Within r2SCAN, Mg16O15 (#47) is found to have a mean surface energy of the equilibrium shape of 0.32 J/m², a share of the equilibrium shape on its main form of face of 79 %, a flatness of the equilibrium shape of 7.68, an elongation of the equilibrium shape of 1.01, a sphericity of the equilibrium shape of 0.49 and a formation energy of a 5 nm particle of -2.697 eV per atom.

Within r2SCAN, BaPd3Cu2 (P6/mmm) (face: (0 0 1)) is found to have a mean surface energy of the equilibrium shape of 1.26 J/m², a share of the equilibrium shape on its main form of face of 28 %, a flatness of the equilibrium shape of 1, an elongation of the equilibrium shape of 1.17, a sphericity of the equilibrium shape of 0.98 and a formation energy of a 5 nm particle of -0.207 eV per atom.